Calculated properties

TiAsTe (Immm) by HSE06 + SOC → ratio of c-axis electrical conductivity to relaxation time at 300 K without doping 31 ×10¹⁸ per Ω m s, ratio of c-axis electrical conductivity to relaxation time at 600 K without doping 33 ×10¹⁸ per Ω m s, ratio of c-axis electrical conductivity to relaxation time at 900 K without doping 36 ×10¹⁸ per Ω m s
TiCu4Se4 (#121) by r2SCAN + SOC (remark: The undoped crystal's own electrons and holes change the coefficient by 10 μV/K or more up to 10¹⁸ per cm³ at 900 K, and the second set's often at heavier doping and lower temperature too. Those values hang on the gap, and on giving electrons and holes the same relaxation time. r2SCAN usually makes a gap too narrow. HSE06 gives these bands a gap of 2.05 eV) → undoped electrical conductivity over relaxation time at 900 K 0.0032 ×10¹⁸ per Ω m s
Pt5AlP (P4/mmm) by HSE06 + SOC → intrinsic a-axis conductivity normalised by the relaxation time τ at 300 K 160 ×10¹⁸ per Ω m s, intrinsic a-axis conductivity normalised by the relaxation time τ at 600 K 160 ×10¹⁸ per Ω m s, intrinsic a-axis conductivity normalised by the relaxation time τ at 900 K 170 ×10¹⁸ per Ω m s, ratio of c-axis electrical conductivity to relaxation time at 300 K without doping 260 ×10¹⁸ per Ω m s, ratio of c-axis electrical conductivity to relaxation time at 600 K without doping 260 ×10¹⁸ per Ω m s, ratio of c-axis electrical conductivity to relaxation time at 900 K without doping 260 ×10¹⁸ per Ω m s
chalcopyrite AlGaAs2 (#122) by r2SCAN + SOC → undoped electrical conductivity over relaxation time at 900 K 0.00034 ×10¹⁸ per Ω m s
Sr5As4 (Cmce) by r2SCAN + SOC (remark: The undoped crystal's own electrons and holes change the coefficient by 10 μV/K or more up to 10¹⁸ per cm³ at 600 K and up to 10¹⁹ at 900 K, and the second set's often at heavier doping and lower temperature too. Those values hang on the gap, and on giving electrons and holes the same relaxation time. r2SCAN usually makes a gap too narrow. HSE06 gives these bands a gap of 1.03 eV) → undoped electrical conductivity over relaxation time at 600 K 0.019 ×10¹⁸ per Ω m s, undoped electrical conductivity over relaxation time at 900 K 0.27 ×10¹⁸ per Ω m s
orthorhombic inverse perovskite Ca3SiO (#62) by HSE06 + SOC → undoped electrical conductivity over relaxation time at 600 K 0.013 ×10¹⁸ per Ω m s, undoped electrical conductivity over relaxation time at 900 K 0.18 ×10¹⁸ per Ω m s
IrTbSi3 (#107) by DFT-HSE06 → intrinsic a-axis conductivity normalised by the relaxation time τ at 300 K 410 ×10¹⁸ per Ω m s, intrinsic a-axis conductivity normalised by the relaxation time τ at 600 K 410 ×10¹⁸ per Ω m s, intrinsic a-axis conductivity normalised by the relaxation time τ at 900 K 410 ×10¹⁸ per Ω m s, ratio of c-axis electrical conductivity to relaxation time at 300 K without doping 400 ×10¹⁸ per Ω m s, ratio of c-axis electrical conductivity to relaxation time at 600 K without doping 400 ×10¹⁸ per Ω m s, ratio of c-axis electrical conductivity to relaxation time at 900 K without doping 400 ×10¹⁸ per Ω m s
LaSe2 (#129) by r2SCAN + SOC (remark: The undoped crystal's own electrons and holes change the coefficient by 10 μV/K or more up to 10²⁰ per cm³ at 300 K, up to 10²¹ at 600 K and up to 10²¹ at 900 K, and the second set's often at heavier doping and lower temperature too. Those values hang on the overlap, and on giving electrons and holes the same relaxation time. r2SCAN can close a real gap) → intrinsic a-axis conductivity normalised by the relaxation time τ at 300 K 730 ×10¹⁸ per Ω m s, intrinsic a-axis conductivity normalised by the relaxation time τ at 600 K 730 ×10¹⁸ per Ω m s, intrinsic a-axis conductivity normalised by the relaxation time τ at 900 K 730 ×10¹⁸ per Ω m s
SnHgCu2Te2Se2 (#5) by r2SCAN + SOC (remark: The undoped crystal's own electrons and holes change the coefficient by 10 μV/K or more up to 10¹⁹ per cm³ at 300 K, up to 10²⁰ at 600 K and up to 10²⁰ at 900 K, and the second set's often at heavier doping and lower temperature too. Those values, of which some even have their sign reversed, hang on the overlap, and on giving electrons and holes the same relaxation time. r2SCAN can close a real gap. HSE06 gives these bands a gap of 0.27 eV) → undoped electrical conductivity over relaxation time at 300 K 1.8 ×10¹⁸ per Ω m s, undoped electrical conductivity over relaxation time at 600 K 4.4 ×10¹⁸ per Ω m s, undoped electrical conductivity over relaxation time at 900 K 7.8 ×10¹⁸ per Ω m s
SnCuBiS4 (#74) by r2SCAN + SOC (remark: The undoped crystal's own electrons and holes change the coefficient by 10 μV/K or more up to 10²⁰ per cm³ at 300 K, up to 10²⁰ at 600 K and up to 10²¹ at 900 K, and the second set's often at heavier doping and lower temperature too. Those values, of which some even have their sign reversed, hang on the overlap, and on giving electrons and holes the same relaxation time. r2SCAN can close a real gap. HSE06 gives these bands a gap of 0.29 eV) → ratio of c-axis electrical conductivity to relaxation time at 300 K without doping 2.5 ×10¹⁸ per Ω m s, ratio of c-axis electrical conductivity to relaxation time at 600 K without doping 6.6 ×10¹⁸ per Ω m s, ratio of c-axis electrical conductivity to relaxation time at 900 K without doping 12 ×10¹⁸ per Ω m s
Bi2Te3-type In2Te3 by HSE06 + SOC → undoped electrical conductivity over relaxation time at 300 K 110 ×10¹⁸ per Ω m s, undoped electrical conductivity over relaxation time at 600 K 110 ×10¹⁸ per Ω m s, undoped electrical conductivity over relaxation time at 900 K 120 ×10¹⁸ per Ω m s
HgAg2SiSe2S2 (#42) by r2SCAN + SOC (remark: The undoped crystal's own electrons and holes change the coefficient by 10 μV/K or more up to 10¹⁸ per cm³ at 600 K and up to 10¹⁹ at 900 K, and the second set's often at heavier doping and lower temperature too. Those values, of which some even have their sign reversed, hang on the gap, and on giving electrons and holes the same relaxation time. r2SCAN usually makes a gap too narrow. HSE06 gives these bands a gap of 1.08 eV) → ratio of c-axis electrical conductivity to relaxation time at 300 K without doping 0.00017 ×10¹⁸ per Ω m s, ratio of c-axis electrical conductivity to relaxation time at 600 K without doping 0.036 ×10¹⁸ per Ω m s, ratio of c-axis electrical conductivity to relaxation time at 900 K without doping 0.27 ×10¹⁸ per Ω m s
In2Ag2TeSe3 (#5) by r2SCAN + SOC (remark: The undoped crystal's own electrons and holes change the coefficient by 10 μV/K or more up to 10¹⁸ per cm³ at 600 K and up to 10¹⁹ at 900 K, and the second set's often at heavier doping and lower temperature too. Those values, of which some even have their sign reversed, hang on the gap, and on giving electrons and holes the same relaxation time. r2SCAN usually makes a gap too narrow. HSE06 gives these bands a gap of 0.85 eV) → undoped σ/τ along the least conducting axis at 300 K 0.00057 ×10¹⁸ per Ω m s, undoped σ/τ along the least conducting axis at 600 K 0.069 ×10¹⁸ per Ω m s, undoped σ/τ along the least conducting axis at 900 K 0.44 ×10¹⁸ per Ω m s
WO3 (#63) by r2SCAN + SOC → intrinsic a-axis conductivity normalised by the relaxation time τ at 900 K 0.00021 ×10¹⁸ per Ω m s, intrinsic electrical conductivity in the b direction divided by the relaxation time at 900 K 0.00021 ×10¹⁸ per Ω m s, ratio of c-axis electrical conductivity to relaxation time at 900 K without doping 0.00057 ×10¹⁸ per Ω m s
AlPSe4 (#112) by r2SCAN + SOC → intrinsic a-axis conductivity normalised by the relaxation time τ at 900 K 4.3e-05 ×10¹⁸ per Ω m s, ratio of c-axis electrical conductivity to relaxation time at 900 K without doping 7.4e-05 ×10¹⁸ per Ω m s
Ba5As2O2 (#46) by HSE06 + SOC → intrinsic a-axis conductivity normalised by the relaxation time τ at 900 K 0.00021 ×10¹⁸ per Ω m s, intrinsic electrical conductivity in the b direction divided by the relaxation time at 900 K 0.00014 ×10¹⁸ per Ω m s, ratio of c-axis electrical conductivity to relaxation time at 900 K without doping 0.00018 ×10¹⁸ per Ω m s